HSE predicts that S on the O site (site 3 of 9) in K₃Nb₂O₉Ta (space group Pm) (on 1 of 18 sublattice sites) has a computed widest DOS gap near the Fermi level E_F of 2.274 eV and a computed HOMO-LUMO gap of 2.274 eV. LDA gives neutral interstitial F in AlAsGa₄P₄ (space group I-4) (30-atom simulation cell) a computed widest DOS gap near the Fermi level E_F of 1.504 eV and a computed HOMO-LUMO gap of 0.000 eV.